Simulation summary

According to PBE, CoFe7 (space group No. 229) has a volume of the conventional unit cell (Z = 2) of 183.5 Å³. At the r2SCAN+D3(BJ) level, PbTiO3 (lead titanate) (space group No. 11) shows a volume of the conventional unit cell of 135.6 Å³ and a number of atoms in the cell of 10. According to PBE0, tetragonal yttrium oxyfluoride has a volume of the conventional unit cell of 80.04 Å³ and a number of formula units Z of 2. According to r2SCAN+rVV10, Sr8Fe2O7N2 (space group C2/m) has a volume of the conventional unit cell of 604.6 Å³ and a number of atoms in the cell of 38. At the r2SCAN level, MnCN2 (manganese carbodiimide) (space group No. 43) shows a volume of the conventional unit cell of 452.8 Å³ and a number of formula units Z of 8. At the PET-OMat-S (machine-learned potential) level, Ga2CdMg5 (space group No. 38) shows a volume of the conventional unit cell of 335.1 Å³, a number of formula units Z of 2 and a volume per atom of 20.94 Å³. At the r2SCANh level, B19 PdTi (space group No. 51) shows a volume of the conventional unit cell (Z = 2) of 61.92 Å³. According to PET-OMAD-S (machine-learned potential), zinc-blende titanium carbide has a volume of the conventional unit cell (8 atoms) of 102.9 Å³ and a volume per atom of 12.86 Å³.